Compound  Symmetry  Functional  Spectral width of the hyperbolic regime [eV]  Average interband dielectric loss factor ε″ over the 800–2500 nm band
MoTaTi2  No. 71  r²SCAN  0.00  45
Mg2Co3Si  P63/mmc  r²SCAN  0.00  47
Sn4Pt3IrLa2  No. 115  r²SCAN  0.00  30
Ta4MnNi  I422  r²SCAN  0.00  53
Sr2Pd3SnGe4  P-4m2  r²SCAN  0.00  34
Ga8Ni3Ca3  No. 71  r²SCAN  0.00  37
Zn4CuMg5  No. 123  r²SCAN  0.00  57
IrWTi4  No. 164  r²SCAN  0.00  46
Ga8Cu2Ir  No. 12  r²SCAN  0.00  54
Al4Ag2Ca3  No. 12  r²SCAN  0.00  32
Sc5Pd4Zn  P4/mmm  r²SCAN  0.00  17
Sc2Cu3Ga  R-3m  r²SCAN  0.00  41
PtRhScY  No. 99  r²SCAN  0.00  25
Al4PtRhSr2  No. 38  r²SCAN  0.00  30
Mo3WNb4  No. 123  r²SCAN  0.00  31
Mo2Ta6Ti  No. 12  r²SCAN  0.00  44
AlPd4La2Ge3  No. 115  r²SCAN  0.00  31
Al4AuSr  No. 63  r²SCAN  0.00  40
Au2RuLa3  No. 65  r²SCAN  0.00  33
Y2MgPt4Ga3  P-4m2  r²SCAN  0.00  43
Sn3AgPt4Ca2  No. 115  r²SCAN  0.00  33
Y3P2Se  No. 71  r²SCAN  0.00  0.80
InZnRh2  No. 123  r²SCAN  0.00  19
ZnAuRhNb  No. 99  r²SCAN  0.00  44
Al4InPd3La2  No. 115  r²SCAN  0.00  35
AuIrLaGe2  No. 129  r²SCAN  0.00  30
La4CS3  No. 13  r²SCAN  0.00  6.5
AlPd3Y3  No. 63  r²SCAN  0.00  50
PtFe2W  No. 123  r²SCAN  0.00  62
Ni9FeV2  No. 123  r²SCAN  0.00  57
SnIrCa  No. 62  r²SCAN  0.00  31
V2NbBaO8  No. 164  r2SCAN+U  0.17  3.5